Q: What does DFT-r2SCAN give for orthorhombic La2RuPd (Amm2)?
A: The palladium 4d occupation number per atom is 9.2 and the occupied Pd 4d band centre relative to E_F is -3.28 eV.

Task: estimate the DFT-r2SCAN result for orthorhombic Ba2Mg5Sn3 (Ibam).
Answer: barium 5p occupation number per atom 6.0, occupied Ba 5p band centre relative to E_F -14.12 eV, tin 5s occupation number per atom 1.7, occupied Sn 5s band centre relative to E_F -7.33 eV, tin 5p occupation number per atom 4.2 and occupied Sn 5p band centre relative to E_F -2.05 eV

Q: What does DFT-r2SCAN give for monoclinic Lu3IrO7 (P21/m)?
A: The lutetium 5d occupation number per atom is 1.2, the occupied Lu 5d band center relative to the valence band maximum is -3.57 eV, the lutetium 4f occupation number per atom is 14, the occupied Lu 4f band center relative to the valence band maximum is -2.71 eV, the iridium 5d occupation number per atom is 6.3 and the occupied Ir 5d band center relative to the valence band maximum is -4.27 eV.

Q: What does r2SCAN+rVV10 give for orthorhombic Sc4Bi3Se (Cmmm)?
A: The selenium 4p occupation number per atom is 4.8 and the occupied Se 4p band centre relative to E_F is -4.86 eV.